Calculated properties

With DFT-PBE, we obtain for S₃SnSr (R3m) a conventional cell volume (hexagonal axes) of 370.2 Å³ and a number of formula units Z of 3.
With DFT (LDA), we obtain for Mg2ZnN2 (I4/mmm) a cell volume of 117.2 Å³ and a number of formula units Z of 2.